| formula | space group | method | result |
|---|---|---|---|
| RuP2 (010) [Pnnm]/AlP (111)A [F-43m] interface | - | r2SCAN+rVV10 with HSE06 band edges | ΔE_v (film relative to the substrate) 0.16 eV; ΔE_c (film relative to the substrate) -1.06 eV |
| YGa3N4 | I-42m | PET-OMAD-S (machine-learned potential) | average volume per atom 12.8 Å3/atom |